First-principles data

| Compound | Symmetry | Theory | Result |
|---|---|---|---|
| Al3GaGe2O10 | Cm | MACE-MPA-0+D3(BJ) (machine-learned potential) | unit cell volume 327.2 Å³; number of formula units Z 2; volume per atom 10.22 Å³ |
| AlBN2 | P3m1, trigonal | rev-vdW-DF2 | unit cell volume 63.60 Å³; number of formula units Z 2; volume per atom 7.949 Å³ |
| Pt6ZnAl | P4/mmm, tetragonal | r2SCAN | cell volume V 117.9 Å³; number of formula units Z 1 |
| Li2EuGeS4 | I-42m, tetragonal | r2SCAN0 | cell volume (16 atoms) 330.4 Å³ |